First-principles data

crystal & space group & system & functional & remark & result & experiment \\
\hline
CsTi$_2$(PO$_3$F)$_2$(PO$_4$)F$_2$ & P2/c, no. 13 & - & r²SCAN & has imaginary modes & most imaginary phonon frequency -21 cm-1; highest phonon frequency 1288 cm-1; highest longitudinal phonon frequency at gamma 1288 cm-1 & - \\
C$_4$H$_8$Cl$_3$GaO & P2$_1$/m, no. 11 & - & r2SCAN+rVV10 & - & mean Bader basin volume (Ga) 10.4 Å³; mean Bader basin volume (H) 6.5 Å³; mean Bader basin volume (C) 8.6 Å³; mean Bader basin volume (O) 10.9 Å³; mean Bader basin volume (Cl) 33.8 Å³ & - \\
MgWRh$_2$ & P4/mmm, no. 123 & ε$_{biax}$ = +4.5% in the (100) plane & WC & without LO-TO splitting & top optical phonon 242 cm⁻¹ & - \\
Ca$_3$La$_2$Mg$_4$ & P$\bar{3}$m1, no. 164 & - & r²SCAN & - & mean Bader charge (Ca) 1.17 e; mean Bader charge (La) 0.42 e; mean Bader charge (Mg) -1.09 e & - \\
La$_2$CuMnS$_5$ & Cmc2$_1$, no. 36 & - & r²SCAN & - & density 4.93 g/cm³ & - \\
ordered Rb$_{0.375}$K$_{0.5}$Na$_{0.125}$Br & R$\bar{3}$m, no. 166 & - & r2SCAN+rVV10 & - & energy of formation -1.9 eV per atom & - \\
sodium hexanitritorhodate(III) & R$\bar{3}$m, no. 166 & - & r²SCAN & - & highest polar longitudinal frequency 1538 cm-1 & - \\
ZrInBi & P4/nmm & - & r2SCAN+rVV10 & - & energy of formation -0.3 eV per atom & - \\
Cd$_5$MgSe$_4$Te$_2$ & P3m1, no. 156 & uniaxial [11$\bar{2}$0] strain of +0.8% & HSE06 & - & calculated smallest direct gap 1.046 eV; energy relative to the unstrained cell 0.226 meV/atom; uniaxial stress, positive in tension 0.348 GPa & - \\
K$_3$BAs$_2$ & C2/c, no. 15 & As self-interstitial (As$_{\mathrm{i}}$) & HSE06 & further charges may be stable & transition level above valence band (+1/0) 0.31 eV; transition level below conduction band (+1/0) 1.80 eV; transition level above valence band (0/-1) 1.03 eV; transition level below conduction band (0/-1) 1.08 eV & - \\
Zr$_4$GeP$_2$ & Cmcm, no. 63 & - & r²SCAN & - & colour CIELAB (L*) 72; colour CIELAB (a*) 4; colour CIELAB (b*) 1; colour CIELAB (C*) 4 & - \\
Ti5Mn4Ag & P4/mmm & - & r2SCAN + spin-orbit coupling & - & spin magnetisation 0.17 T & - \\
BaGeO3 & P-62m & - & r²SCAN & - & shear modulus 26.4 GPa; Young's modulus 68.7 GPa; Poisson ratio 0.30; density 4.76 g/cm³; hydrostatic bulk modulus 51.4 GPa; universal anisotropy index 1.1 & BaGeO3 (hexagonal): density = 4.73 g/cm³ \\
ordered Sn$_{0.5}$Ge$_{0.5}$ & P$\bar{6}$m2, no. 187 & - & r²SCAN & - & lowest optical phonon at the zone centre (negative if imaginary) 37.16 cm⁻¹ & - \\
Ti$_4$NbRu & C2/m, no. 12 & 99Ru Mössbauer parameters & r²SCAN & - & isomer shift against Ru metal (Ru) 0.17 mm/s; quadrupole coupling (Ru) 0.39 mm/s; field gradient Vzz (Ru) 5.06 ×10²¹ V/m²; field gradient's asymmetry (Ru) 0.57 & - \\
BaAu$_4$Zn$_6$ & P$\bar{6}$m2, no. 187 & - & r²SCAN & - & permittivity at 633 nm (ε1) -19; permittivity at 633 nm (ε2) 17 & - \\
Ba$_2$PoO$_4$ & I4/mmm, no. 139 & - & r²SCAN & - & electron mass (in the ab plane) 0.11 m_e; electron mass (along c) 0.57 m_e & - \\
TiNi$_3$ in contact with Si(001) & - & - & r²SCAN & - & interface energy 0.29 J/m² & - \\
Pd$_5$BiSe & P4/mmm, no. 123 & Pb at the Bi position (Pb$_{\mathrm{Bi}}$), site fraction 1/4 & PBEsol & - & substitution energy 0.0 eV & - \\
thallium hexafluoroarsenate & R$\bar{3}$, no. 148 & +3% equibiaxial strain in (11$\bar{2}$0), other strain components zero & r²SCAN & without LO-TO splitting & top optical phonon 666 cm⁻¹ & - \\
α-CaF$_2$(110)/trirutile-type Bi$_2$MgO$_6$(110) interface & - & - & r2SCAN+rVV10 & - & work of separation 0.914 J/m²; shortest distance across 2.11 Å; interface dipole -2.07 eV & - \\
Cd2Ta2O7 & Fd-3m & - & r²SCAN & without LO-TO splitting & top optical phonon 921 cm⁻¹ & - \\
TiNb$_2$WC$_2$ & Pm, no. 6 & neutral C vacancy (V$_{\mathrm{C}}$) (next to 2 Nb, 1 Ti and 3 W), 24-atom supercell & rev-vdW-DF2 & - & density of states within about 0.4 eV of the Fermi level 0.674 states/eV per atom & - \\
Y3MgRuIr2Zn2 & Amm2 & - & r²SCAN & - & states at Fermi level with spin-orbit coupling 0.37 per eV per atom; cohesive energy with spin-orbit coupling 4.54 eV/atom & - \\
TaVW4Mo2 & P-4m2 & - & PBEsol & - & calculated band gap 0.0 eV & - \\
Y$_2$RhAu & Amm2, no. 38 & - & r²SCAN & - & bulk modulus 96 GPa & - \\
VPd$_2$Pt & P4/mmm, no. 123 & ε$_{biax}$ = -2.4% in the (100) plane & PBEsol+DMFT & - & largest lasting moment of a d shell in the paramagnet 1.447 μB; largest instantaneous moment of a d shell 2.279 μB; mass enhancement of the quasiparticles 2.241 & - \\
MgBeSe2 & I-42d & interstitial Se & r2SCAN with HSE06 band edges & further charges may be stable & transition level above valence band (+2/0) 0.45 eV; transition level below conduction band (+2/0) 3.20 eV; transition level above valence band (-1/-2) 3.51 eV; transition level below conduction band (-1/-2) 0.14 eV & - \\
AgAuSe & P21 & at 300 K & r2SCAN+rVV10 & - & lattice thermal conductivity (a) 0.39 W/(m K); lattice thermal conductivity (b) 0.91 W/(m K); lattice thermal conductivity (c) 0.79 W/(m K) & - \\
ordered TiTa$_{0.5}$Nb$_{0.5}$RuAl$_5$ & I4/mmm, no. 139 & - & HISS & - & density of states within about 0.4 eV of the Fermi level 0.461 states/eV per atom & - \\
amorphous As44Si20Se36 & - & - & r2SCAN+rVV10 & a learned potential made the glass & electronic dielectric constant 7.46; static dielectric constant 9.21 & - \\
Ca$_2$Hf$_7$O$_{16}$ & R$\bar{3}$, no. 148 & Ca self-interstitial (Ca$_{\mathrm{i}}$) & HSE06 & further charges may be stable & transition level above valence band (+2/0) 4.44 eV; transition level below conduction band (+2/0) 1.54 eV & - \\